Computed values

According to hybrid DFT (HSE06), a Ga-on-Sn substitution (Ga(Sn)) (site 2 of 3) in La₂IrSn₈ in Cmmm (sublattice concentration 1/24) has a mean density of states in a window of roughly ±0.4 eV centred on EF of 0.317 states/eV per atom.

At the MS0 level, a Si-on-Ge substitution (Si(Ge)) in Hf₂Ge in I4/mcm (sublattice concentration 1/8) shows a mean density of states in a window of roughly ±0.4 eV centred on EF of 0.430 states/eV per atom.

At the DFT (LDA) level, V₄CoNi₃Si₄ in Pmm2 shows a mean density of states in a window of roughly ±0.4 eV centred on EF of 0.680 states/eV per atom.

At the DFT (r2SCAN) level, WOs₃P₆Sb₂ in Cm (lattice fixed to that of WMo₃P₆Sb₂) shows a mean density of states in a window of roughly ±0.4 eV centred on EF of 0.430 states/eV per atom.

According to DFT (LDA), Pt₂SSe₃ in Pm has a mean density of states in a window of roughly ±0.4 eV centred on EF of 0.196 states/eV per atom.

At the DFT (PBEsol) level, an Al-on-Mg substitution (Al(Mg)) (site 2 of 2) in Ba₅CaMg₄ in P4/mmm (sublattice concentration 1/16) shows a mean density of states in a window of roughly ±0.4 eV centred on EF of 1.065 states/eV per atom.

According to DFT (PBEsol), V substituting for W (14-fold site) in Ta3W4Cr in P4/mmm (1 in 16) has a mean density of states in a window of roughly ±0.4 eV centred on EF of 0.615 states/eV per atom.

At the DFT (PBEsol) level, La substituting for Y in Mg2YPd4Al in R-3m (1 in 4) shows a mean density of states in a window of roughly ±0.4 eV centred on EF of 0.409 states/eV per atom.

According to HLE17, a neutral missing W atom (V(W)) (14-fold site) in WMoCr in P3m1 (36 atoms per supercell) has a mean density of states in a window of roughly ±0.4 eV centred on EF of 0.814 states/eV per atom.

According to r2SCAN+rVV10, Ti₂ZrMoSe₈ in P2/m has a mean density of states in a window of roughly ±0.4 eV centred on EF of 0.302 states/eV per atom, a spin polarization near the Fermi level of 45.37 % and a maximum spin magnetic moment on a single atom of 1.695 μB.

At the DFT (r2SCAN) level, Cr₃Mo₃Ge₂ in R3̄ (superlattice with a 2 + 2 repeat) shows a mean density of states in a window of roughly ±0.4 eV centred on EF of 0.644 states/eV per atom.

According to mBEEF, Nb substituting for Ta (site 2 of 2) in TaIr in Pmma (16.7% Nb) has a mean density of states in a window of roughly ±0.4 eV centred on EF of 0.749 states/eV per atom.

According to DFT (PBEsol), a neutral missing In atom (V(In)) (next to 3 Ag, 3 Au, 3 In and 2 Ni) in NiAuAgIn₂ in P3m1 (30 atoms per supercell) has a mean density of states in a window of roughly ±0.4 eV centred on EF of 0.507 states/eV per atom.

At the rVV10 level, a neutral Mo vacancy in Ti2WMoTe8 in P-6m2 (48-atom cell) shows a mean density of states in a window of roughly ±0.4 eV centred on EF of 0.598 states/eV per atom.

According to vdW-DF3-opt1, Sr₂Rh₅Ge₄ in Fmmm has a mean density of states in a window of roughly ±0.4 eV centred on EF of 0.400 states/eV per atom.

According to hybrid DFT (HSE06), Y₃MnAl₃SiGe in P6̄ (alternating spin-up and spin-down (101̄1) planes) has a mean density of states in a window of roughly ±0.4 eV centred on EF of 0.261 states/eV per atom and a maximum spin magnetic moment on a single atom of 3.704 μB.

According to rev-vdW-DF2, GaBiS in C2/m has a mean density of states in a window of roughly ±0.4 eV centred on EF of 0.070 states/eV per atom.

At the r2SCAN+D3(BJ)-ATM level, diniobium carbide (Nb₂C) in P3̄m1 shows a mean density of states in a window of roughly ±0.4 eV centred on EF of 0.402 states/eV per atom.

At the AM05 level, BeCu2SiSe4 in Amm2 shows a mean density of states in a window of roughly ±0.4 eV centred on EF of 0.197 states/eV per atom.

According to SCAN, Y3PdAg2 in P4/mmm has a mean density of states in a window of roughly ±0.4 eV centred on EF of 0.635 states/eV per atom.

According to MVS, W₂Fe₆SiGe₃ in I4mm (+2.4% biaxial strain parallel to (001)) has a mean density of states in a window of roughly ±0.4 eV centred on EF of 0.689 states/eV per atom.

According to r2SCAN-L, Pt₂Al in Pnma has a mean density of states in a window of roughly ±0.4 eV centred on EF of 0.356 states/eV per atom.

According to hybrid DFT (HSE06), Zr substituting for Mn in MnGaGe in P4/nmm (25% Zr) has a mean density of states in a window of roughly ±0.4 eV centred on EF of 0.283 states/eV per atom, a spin polarization near the Fermi level of 23.92 %, a total spin moment ms of the cell of 10.93 μB and a maximum spin magnetic moment on a single atom of 4.210 μB.

At the hybrid DFT (HSE06) level, Ti₄NiPt in P4/mmm (superlattice with a 1 + 1 repeat) shows a mean density of states in a window of roughly ±0.4 eV centred on EF of 0.506 states/eV per atom.